First-principles data

C$_6$H$_5$Cu$_2$N$_5$ [P2$_1$/c, No. 14], self-trapped hole (STH) | r2SCAN+rVV10 (remark: no self-trapped carrier was found) | trapping energy 0.00 eV